Calculated properties

| compound | space group | functional | Θ_CW [K] |
|---|---|---|---|
| V(CO3)2 | C2/c | r²SCAN+U | 20 |
| Lu2MnS4 | Fd-3m | r²SCAN | -36 |